DFT results

## ZrCu2P2 [P-3m1]
r²SCAN results
conventional cell volume (Z = 1): 77.15 Å³